Simulation summary

Within DFT (r2SCAN), BiPSc4Te2 (P2/m) is found to have a mean Bader basin volume (Sc) of 12.1 Å³, a mean Bader basin volume (Bi) of 38.0 Å³, a mean Bader basin volume (P) of 30.7 Å³ and a mean Bader basin volume (Te) of 38.3 Å³.
Within DFT (r2SCAN), AuPd5Si (P4/mmm) is found to have a mean Bader basin volume (Pd) of 16.2 Å³, a mean Bader basin volume (Au) of 17.8 Å³ and a mean Bader basin volume (Si) of 9.3 Å³.
Within r²SCAN+U, CdF7MoTl (Cmcm) is found to have a mean Bader basin volume (Tl) of 30.5 Å³, a mean Bader basin volume (Cd) of 13.4 Å³, a mean Bader basin volume (Mo) of 10.1 Å³ and a mean Bader basin volume (F) of 14.4 Å³.
Nb4InB2S (P-6m2) was studied in DFT (r2SCAN), where its mean Bader basin volume (Nb) equals 13.9 Å³, its mean Bader basin volume (In) equals 24.6 Å³, its mean Bader basin volume (B) equals 12.4 Å³ and its mean Bader basin volume (S) equals 18.1 Å³.
Within DFT (r2SCAN), AgLaSi (Immm) is found to have a mean Bader basin volume (La) of 22.9 Å³, a mean Bader basin volume (Ag) of 23.7 Å³ and a mean Bader basin volume (Si) of 24.3 Å³.
Within DFT (r2SCAN), Cu4Pt7Rh (P-3m1) is found to have a mean Bader basin volume (Rh) of 13.8 Å³, a mean Bader basin volume (Pt) of 16.0 Å³ and a mean Bader basin volume (Cu) of 10.8 Å³.
Ga3Pt2RuSc3 (P-62m) was studied in DFT (r2SCAN), where its mean Bader basin volume (Sc) equals 10.5 Å³, its mean Bader basin volume (Ru) equals 20.8 Å³, its mean Bader basin volume (Pt) equals 25.3 Å³ and its mean Bader basin volume (Ga) equals 16.4 Å³.
cesium persulfate (Cs2S2O8) (P2_1/c) was studied in DFT (r2SCAN), where its mean Bader basin volume (Cs) equals 36.1 Å³, its mean Bader basin volume (S) equals 4.0 Å³ and its mean Bader basin volume (O) equals 17.5 Å³.
P3S2SbSc6 (C2/m) was studied in DFT (r2SCAN), where its mean Bader basin volume (Sc) equals 10.9 Å³, its mean Bader basin volume (Sb) equals 33.3 Å³, its mean Bader basin volume (P) equals 27.6 Å³ and its mean Bader basin volume (S) equals 26.6 Å³.
Within DFT (r2SCAN), Ca2AgZn2P3 (P63/mmc) is found to have a mean Bader basin volume (Ca) of 13.6 Å³, a mean Bader basin volume (Ag) of 20.6 Å³, a mean Bader basin volume (Zn) of 14.8 Å³ and a mean Bader basin volume (P) of 27.4 Å³.
Cu4Hf3Si4 (Immm) was studied in DFT (r2SCAN), where its mean Bader basin volume (Hf) equals 14.0 Å³, its mean Bader basin volume (Cu) equals 14.1 Å³ and its mean Bader basin volume (Si) equals 16.1 Å³.
CuZnSn2As4 (I-4) was studied in r²SCAN+rVV10, where its mean Bader basin volume (Cu) equals 15.7 Å³, its mean Bader basin volume (Zn) equals 16.1 Å³, its mean Bader basin volume (Sn) equals 24.7 Å³ and its mean Bader basin volume (As) equals 28.1 Å³.
Within DFT (r2SCAN), Ta2FePdSn2 (I-42d) is found to have a mean Bader basin volume (Ta) of 16.6 Å³, a mean Bader basin volume (Fe) of 15.5 Å³, a mean Bader basin volume (Pd) of 21.0 Å³ and a mean Bader basin volume (Sn) of 21.1 Å³.
BaOSc2Sn2 (P4/mmm) was studied in DFT (r2SCAN), where its mean Bader basin volume (Ba) equals 26.9 Å³, its mean Bader basin volume (Sc) equals 11.9 Å³, its mean Bader basin volume (Sn) equals 37.6 Å³ and its mean Bader basin volume (O) equals 15.9 Å³.
Within DFT (r2SCAN), Pt8Y3Zn (R3m) is found to have a mean Bader basin volume (Y) of 14.5 Å³, a mean Bader basin volume (Pt) of 20.0 Å³ and a mean Bader basin volume (Zn) of 15.4 Å³.
Within DFT (r2SCAN), Co5RuSc6 (Immm) is found to have a mean Bader basin volume (Sc) of 10.6 Å³, a mean Bader basin volume (Co) of 19.9 Å³ and a mean Bader basin volume (Ru) of 24.1 Å³.